Calculations on a H$_{i}$ center in wadsleyite (Mg$_2$SiO$_4$) (defect formation energy minimized over growth conditions) with r²SCAN with HSE06 band edges yield a formation energy E$_f$ of the defect with charge +1 for a Fermi level at the top of the valence band of -2.08 eV and a formation energy E$_f$ of the defect with charge -1 for a Fermi level at the top of the valence band of 7.15 eV.
Calculations on a Ti$_{Ta}$ center in double perovskite Ba$_2$ScTaO$_6$ (Fm-3m) (defect formation energy minimized over growth conditions) with r²SCAN with HSE06 band edges yield a formation energy E$_f$ of the defect with charge +1 for a Fermi level at the top of the valence band of 0.38 eV, a formation energy E$_f$ of the defect with charge 0 for a Fermi level at the top of the valence band of 0.87 eV, a formation energy E$_f$ of the defect with charge -1 for a Fermi level at the top of the valence band of 1.64 eV and a formation energy E$_f$ of the defect with charge -2 for a Fermi level at the top of the valence band of 6.20 eV.
With r²SCAN with HSE06 band edges, we obtain for O vacancy in KNaLaNbO5 (P4/nmm) (site 8j at 0.02 0.02 0.68, in the growth that favours it most) (remark: further charges may be stable) a formation energy E$_f$ of the defect with charge +2 for a Fermi level at the top of the valence band of -6.18 eV, a formation energy E$_f$ of the defect with charge +1 for a Fermi level at the top of the valence band of -2.73 eV and a formation energy E$_f$ of the defect with charge 0 for a Fermi level at the top of the valence band of 1.18 eV.
Calculations on a H$_{i}$ center in zinc arsenide ZnAs$_2$ (P4$_3$2$_1$2) (defect formation energy minimized over growth conditions) with r²SCAN with HSE06 band edges yield a formation energy E$_f$ of the defect with charge +1 for a Fermi level at the top of the valence band of 0.79 eV, a formation energy E$_f$ of the defect with charge 0 for a Fermi level at the top of the valence band of 2.37 eV and a formation energy E$_f$ of the defect with charge -1 for a Fermi level at the top of the valence band of 2.98 eV.